When V2Rh3AgO10 in R-3m is calculated with r2SCAN+rVV10, the formation enthalpy is -1.45 eV per atom. When Cu4ScP2 in P42/mnm is calculated with DFT (r2SCAN), the formation enthalpy is -0.54 eV per atom.